First-principles data

CaAu7Ga2Sn2 (space group Cmmm) by r²SCAN -> bare conduction-electron plasma energy E_p 5.12 eV, smallest principal Drude plasma energy ħω_p 4.77 eV, energy of the lowest plasmon mode 11.63 eV, quasi-static Q_LSPR (−ε_1/ε_2) at 633 nm 0.77, solar-weighted absorptance of an optically thick sample 26 %, daylight transmission at 10 nm thickness 17 %
orthorhombic MgAlB14, T = 600 K by r²SCAN -> cutoff frequency for 50% of the phonon heat transport in 100 nm grains 227 cm-1, cutoff frequency for 90% of the phonon heat transport in 100 nm grains 587 cm-1